Crystal  Symmetry  System  Functional  Remark  Result
Ba2Au4InSi3  P-4m2  -  DFT-r2SCAN  -  CIELAB lightness L* 78; CIE a* -1; CIELAB yellow-blue coordinate b* 6; C* value in CIELAB color space 7
LiSr2AgO4  P4/mmm  under uniaxial strain of -3% in the [001] direction  DFT-HSE06  -  lowest optical phonon frequency at Γ (imaginary shown as negative) 107.5 1/cm
hexagonal MoP(10-10)/tetragonal FeGa3(001) Schottky contact  -  -  r2SCAN+rVV10 with HSE06 band edges  this method failed a lab check: a barrier's change between two metals on one substrate  Schottky barrier Φn 0.272 eV; Schottky barrier Φp 0.649 eV
calcite-type ScBO3  R-3c  neutral scandium vacancy, Sc-rich limit  DFT-r2SCAN  -  formation energy without structural relaxation 16.11 eV; ΔM_tot 3 μB
C14H15IO4S  P-1  -  DFT-HSE06  -  calculated energy band gap 4.36 eV
Sr2OSe  Cmcm  -  DFT-HSE06  -  calculated energy band gap 2.87 eV
Ca3Pt2Ga2  Pbcm  -  DFT-r2SCAN  -  density of states at the Fermi energy 0.37 per eV per atom
CsK2AgBr4  Cmcm  -  r2SCAN+rVV10  -  E_hull 18 meV per atom; cohesive energy Ec 3.06 eV atom⁻¹; density 3.71 g/cc
Rb2OsO2Cl4  I4/mmm  -  r2SCAN+rVV10  -  mean atomic volume 24.6 Å3/atom
Ni2RhCu  I4/mmm  -  r2SCAN+SOC  -  local orbital moment on Ni for spin quantisation along the c axis 0.050 μB; nickel orbital moment m_orb for S ∥ a 0.047 μB; copper orbital moment m_orb for S ∥ a 0.003 μB
BiPdS  P213  -  HSE06 with spin-orbit coupling  -  calculated energy band gap 0.00 eV
In2MoSbO8  Cmmm  -  r2SCAN+U shifted to the HSE06 gap  -  photon energy at which the direct absorption coefficient reaches 1 μm⁻¹ 3.30 eV; calculated absorption onset relative to the band gap 0.63 eV; photon energy at which the direct absorption coefficient reaches 10 μm⁻¹ 3.57 eV; direct absorption coefficient at 589 nm 0.00 per μm; ideal PCE at 0.5 μm absorber thickness (direct transitions only) 2.7 %